First-principles data

We ran PET-OMat-S (machine-learned potential) on SiGeO4 (No. 109) and found that its unit cell volume is 213.3 Å³ and its number of formula units Z is 4.

When NiPtSi2 (No. 26) is calculated with r²SCAN, the unit cell volume is 107.7 Å³ and the number of formula units Z is 2.

We ran GGA-PBEsol on Ti2Co3Si (No. 194) and found that its unit cell volume is 143.0 Å³, its number of atoms in the cell is 12 and its volume per atom is 11.92 Å³.

When Sr3YScAs4 (P-43n) is calculated with r²SCAN, the unit cell volume (72 atoms) is 2115 Å³.

When BaRa2Al3Si3H3 (No. 146) is calculated with HSE, the unit cell volume (hexagonal axes) is 785.8 Å³ and the number of atoms in the cell is 36.

We ran GGA-PBEsol on Mn2Al3Ga3 (C222) and found that its unit cell volume is 219.8 Å³, its number of formula units Z is 2 and its volume per atom is 13.74 Å³.

When SrAgBi (No. 187) is calculated with r²SCAN, the unit cell volume is 93.43 Å³, the number of formula units Z is 1 and the volume per atom is 31.14 Å³.

We ran r²SCAN on Li3CuS8 (No. 148) and found that its unit cell volume (hexagonal axes, Z = 3) is 628.6 Å³.